DFT results

crystal & symmetry & functional & result \\
\hline
Ca4CBr4 & I4/mmm & PET-MAD-S 1.6+D3(BJ) (machine-learned potential) & volume of the unit cell 438.0 Å³; number of formula units Z 2 \\
K2PdF4 & P4/mmm & DFT-r2SCAN & conventional cell volume 126.7 Å³; number of formula units Z 1 \\
AlGaSe6Zn3 & R3m, rhombohedral & rVV10 & volume of the unit cell (hexagonal axes, 33 atoms) 787.2 Å³ \\
BaNd2S4 & I-42d, tetragonal & DFT-r2SCAN & unit cell volume 694.4 Å³; number of atoms in the cell 28 \\
Ag2SbGaSe4 & Fmm2 & DFT-r2SCAN & unit cell volume 844.8 Å³; number of formula units Z 4; volume per atom 26.40 Å³ \\
AlCdCuSe3 & Cm, monoclinic & DFT-HSE06 & volume of the unit cell 288.3 Å³; number of formula units Z 2 \\
In3Ga4Sb4As3 & R3m & DFT-PBEsol & unit cell volume (hexagonal axes) 1197 Å³; number of formula units Z 3 \\
CoMnSi & Pnma, orthorhombic & DFT-r2SCAN & volume of the conventional unit cell 144.0 Å³; number of atoms in the cell 12 \\
ZrTiO4 & Pmmn & DFT-PBE & conventional cell volume (12 atoms) 130.4 Å³; volume per atom 10.87 Å³ \\
CaCs2F6Mo & Fm-3m, cubic & DFT-r2SCAN & cell volume 702.4 Å³; number of atoms in the cell 40; volume per atom 17.56 Å³ \\
AgFSeSr & P4/nmm, tetragonal & DFT-HSE06 & unit-cell volume (Z = 2) 163.0 Å³ \\
OsTeTm4 & Pnma, orthorhombic & DFT-r2SCAN & volume of the conventional unit cell 607.9 Å³; number of formula units Z 4 \\